Simulation summary

- Al3BC (P63/mmc): HSE06 + spin-orbit coupling intrinsic charge-carrier density (ni, 600 K) 4.4e+15 per cm³, intrinsic charge-carrier density (ni, 900 K) 2e+17 per cm³
- Mg3Hg2Se5 (I-4m2): HSE06 + spin-orbit coupling intrinsic charge-carrier density (ni, 900 K) 7.6e+15 per cm³
- Cd2OTe (I-42d): r2SCAN + spin-orbit coupling (remark: The undoped crystal's own electrons and holes change the coefficient by 10 μV/K or more up to 10²⁰ per cm³ at 300 K, up to 10²⁰ at 600 K and up to 10²¹ at 900 K, and the second set's often at heavier doping and lower temperature too. Those values, of which some even have their sign reversed, hang on the gap, and on giving electrons and holes the same relaxation time. r2SCAN usually makes a gap too narrow. HSE06 gives these bands a gap of 0.41 eV) intrinsic charge-carrier density (ni, 300 K) 1.8e+18 per cm³, intrinsic charge-carrier density (ni, 600 K) 8.2e+18 per cm³, intrinsic charge-carrier density (ni, 900 K) 1.9e+19 per cm³
- InRh2Ta2Sb (I-42d): r2SCAN + spin-orbit coupling (remark: The undoped crystal's own electrons and holes change the coefficient by 10 μV/K or more up to 10¹⁹ per cm³ at 900 K, and the second set's often at heavier doping and lower temperature too. Those values hang on the gap, and on giving electrons and holes the same relaxation time. HSE06 gives these bands a gap of 1.21 eV) intrinsic charge-carrier density (ni, 600 K) 1.6e+16 per cm³, intrinsic charge-carrier density (ni, 900 K) 7.2e+17 per cm³